First-principles data

- Mg16Al13 (space group I-43m): r²SCAN second-order elastic constant C11 99.8 GPa, second-order elastic constant C12 31.4 GPa, second-order elastic constant C44 29.1 GPa
- amorphous Al56Nb44 oxide: r²SCAN (remark: a learned potential made the glass) static dielectric constant 13.121
- GaSe2 (space group P-1), mobile holes (h⁺): r2SCAN + spin-orbit coupling (remark: The undoped crystal's own electrons and holes change the coefficient by 10 μV/K or more up to 10¹⁸ per cm³ at 600 K and up to 10¹⁹ at 900 K, and the second set's often at heavier doping and lower temperature too. Those values, of which some even have their sign reversed, hang on the gap, and on giving electrons and holes the same relaxation time. r2SCAN usually makes a gap too narrow. HSE06 gives these bands a gap of 1.34 eV) maximum power factor per unit relaxation time (PF/τ) at 300 K 14 ×10¹⁰ W/(m K² s), maximum power factor per unit relaxation time (PF/τ) at 600 K 24 ×10¹⁰ W/(m K² s), maximum power factor per unit relaxation time (PF/τ) at 900 K 29 ×10¹⁰ W/(m K² s)
- D022 vanadium trialuminide, +1% biaxial strain in the (110) plane: MACE-MPA-0 (machine-learned potential) wavenumber of the lowest-lying optical phonon at the Brillouin zone centre (negative if imaginary) 186.6 cm⁻¹
- C12H10N2O (space group Pc): r2SCAN+rVV10 E_f -0.1 eV/atom
- SrCu2GeSe4 (space group Ama2): HSE06 + spin-orbit coupling equilibrium electron-hole pair density of the undoped crystal at 900 K 4e+15 cm^-3
- 3C-carborundum, B(Si)-v(C): r²SCAN (remark: at or just beyond a band edge in HSE06) (0/+1) defect level above the top of the valence band 1.83 eV
- Mn2Ga2S5 (space group P-3m1): r2SCAN+rVV10 (remark: not the ground state) cell volume per atom 20 Å^3/atom
- nickel(II) niobate (NiNb2O6) (space group P42/mnm): TASK maximum spin magnetic moment on a single atom 1.702 Bohr magnetons
- Sn6H16O4P2 (space group P-1), +0.75% biaxial strain in the (100) plane: r2SCAN+D3(BJ) calculated VBM–CBM gap 2.8 eV
- Cs2FeMoS4 (space group Fddd): r2SCAN+rVV10 E_hull 15 meV per atom, crystal binding energy relative to isolated atoms 4.21 eV/atom, D_calc 3.85 g/cm3
- Tl3Cu3Ta2S8 (space group C2): r2SCAN+rVV10 energy offset between the first and second valence bands 0.07 eV
- Mn4GaC2As (space group P-6m2), (11-20) slab, 7.3 Å film: GGA-PBEsol work function Φ 4.5 eV
- C9H14GdN3O10 (space group P-1): r2SCAN+rVV10 4f orbital population per Gd atom (occupied states) 7.1, occupied Gd 4f band centre relative to the VBM -2.25 eV, 2p orbital population per C atom (occupied states) 2.3, occupied C 2p band centre relative to the VBM -5.09 eV, 2p orbital population per O atom (occupied states) 4.8, occupied O 2p band centre relative to the VBM -2.91 eV
- CuCo4InSe8 (space group F-43m), at 300 K: r²SCAN phonon thermal conductivity (κ_ph) 7.7 W/m·K, monoisotopic lattice thermal conductivity 7.8 W/m·K, lattice thermal conductivity including grain-boundary scattering (100 nm grains) 3.9 W/m·K, phonon thermal diffusivity D_ph 3.8 mm²/s, heat capacity at constant volume (C_v) 2.02 MJ/(m³ K), mode-heat-capacity-weighted average anharmonic linewidth as a percentage of frequency 0.93
- GeSc2STe3 (space group R3m), +1% biaxial strain in the (0001) plane: rev-vdW-DF2 near-Fermi-level density of states (DOS, window half-width ≈ 0.2 eV) 0.272 states/eV per atom